With HSE06 hybrid DFT, we obtain for cubic Pb₂AlNbO₆ in Fm3̄m, no. 225 a Poisson's ratio (Hill) of 0.279, a longitudinal sound speed in the polycrystalline material of 6.063 km s⁻¹, a transverse elastic wave velocity in the polycrystal of 3.358 km s⁻¹ and a Debye temperature Θ_D from the average sound velocity of 486.7 K.

Calculations on cubic CdSiF₆ in Fm3̄m, no. 225 with DFT (PBEsol) yield a Poisson's ratio (Hill) of 0.359.

With r2SCAN meta-GGA, we obtain for Ba2HgGe in Fm-3m a Poisson's ratio (Hill) of 0.234, a longitudinal sound speed in the polycrystalline material of 2.958 km s⁻¹, a transverse elastic wave velocity in the polycrystal of 1.742 km s⁻¹ and a Debye temperature Θ_D from the average sound velocity of 176.9 K.

With DFT (PBEsol), we obtain for cubic Ti₃Cu in Pm3̄n, no. 223 a Poisson's ratio (Hill) of 0.304, a longitudinal sound speed in the polycrystalline material of 6.073 km s⁻¹, a transverse elastic wave velocity in the polycrystal of 3.220 km s⁻¹ and a Debye temperature Θ_D from the average sound velocity of 434.9 K.

Calculations on cubic Ba₂ScTiO₆ in Fm3̄m, no. 225 with r2SCAN meta-GGA yield a Poisson's ratio (Hill) of 0.260, a longitudinal sound speed in the polycrystalline material of 6.896 km s⁻¹, a transverse elastic wave velocity in the polycrystal of 3.926 km s⁻¹ and a Debye temperature Θ_D from the average sound velocity of 543.2 K.

With DFT (PBEsol), we obtain for GdLuCo2Si2 in Imma a Poisson's ratio (Hill) of 0.262, a longitudinal sound speed in the polycrystalline material of 4.644 km s⁻¹, a transverse elastic wave velocity in the polycrystal of 2.639 km s⁻¹ and a Debye temperature Θ_D from the average sound velocity of 343.5 K.

Calculations on cubic Ba₂MnTeO₆ in Fm3̄m, no. 225 with DFT (PBEsol) yield a Poisson's ratio (Hill) of 0.369, a longitudinal sound speed in the polycrystalline material of 5.223 km s⁻¹, a transverse elastic wave velocity in the polycrystal of 2.378 km s⁻¹ and a Debye temperature Θ_D from the average sound velocity of 334.2 K.